Simulation summary

With DFT-r2SCAN, we obtain for SnZn2Rh5B2 in P4/mbm a ΔE_hull of 93 meV atom⁻¹, an atomization energy per atom of 4.99 eV/atom, an electronic DOS g(E_F) of 0.23 per eV per atom, a bare electronic specific heat coefficient γ of 5.4 mJ/(mol K²), a D_calc of 9.95 g/cm3 and a formation energy per atom including spin-orbit coupling of -0.404 eV/atom. With DFT-r2SCAN, we obtain for CaCoRu2B2 in Cmmm a ΔE_hull of 60 meV atom⁻¹, an atomization energy per atom of 5.59 eV/atom, an electronic DOS g(E_F) of 0.49 per eV per atom, a bare electronic specific heat coefficient γ of 6.90 mJ/(mol K²) and a D_calc of 7.10 g/cm3. Calculations on Ru3Te4 in R-3m with PBEsol+DMFT yield an electronic specific-heat coefficient γ of 14.455 mJ/(mol K²). Calculations on Cs2LiYB6H24 in Fm-3 with DFT-r2SCAN yield a heat capacity C_v at 50 K of 88 J/(mol K), a heat capacity C_v at 100 K of 173 J/(mol K), a heat capacity C_v at 200 K of 289 J/(mol K), a heat capacity C_v at 298 K of 364 J/(mol K), a heat capacity C_v at 600 K of 534 J/(mol K) and a heat capacity C_v at 1000 K of 670 J/(mol K).